Simulation summary

Formula  Symmetry  Case  Method  Remark  Result
β-tungsten monoboride  -  dilute Ir dopant  DFT-r2SCAN  it replaces W  heat of solution at saturation 1.41 eV; change of volume 0.3 Å³ per solute atom
Ca$_{5}$GeBr$_{12}$  C2/m  calculated at 300 K  r2SCAN+rVV10  -  lattice thermal conductivity within one 100 nm grain (a) 1.9 W/(m K); lattice thermal conductivity within one 100 nm grain (b) 1.8 W/(m K); lattice thermal conductivity within one 100 nm grain (c) 0.41 W/(m K)